Simulation summary

* rhombohedral Cu3 K3 P2 (space group R-3m, no. 166), temperature: 300, doping: 20: scattering in proportion to the density of states in r2SCAN Seebeck coefficient α with DOS-proportional scattering at an n-type carrier density of 10²⁰ cm⁻³ and 300 K -96 μV/K, Seebeck coefficient at 300 K and a hole concentration of 10²⁰ cm⁻³ (scattering rate proportional to the DOS) 153 μV/K
* 12R-PbI2, two-dimensional crystal, 1 layer thick: PBE+D3(BJ) energy of cleavage 0.20 J/m²